rhombohedral CrRuCN [R3m, rhombohedral]
functional: SevenNet-0 (machine-learned potential)
remark: doubtful: it relaxed to a cell whose proportions differ from the given one's by over 8%
conventional cell volume (hexagonal axes): 124.1 Å³
number of formula units Z: 3
volume per atom: 10.34 Å³